Calculated properties

According to r²SCAN, hexagonal Mn3Ge has an E_hull of 31 meV per atom, a crystal binding energy relative to isolated atoms of 3.51 eV atom⁻¹, a density of states at the Fermi energy of 0.59 per eV per atom, a Sommerfeld parameter γ from the bare DOS at E_F of 5.52 mJ/(mol K²) and a ρ_calc of 7.21 g/cm³. In experiments on Mn3Ge (phase not stated), the Sommerfeld coefficient is 22.48 mJ/(mol K²) (single crystal, fit over 2-15 K, low-temperature specific heat).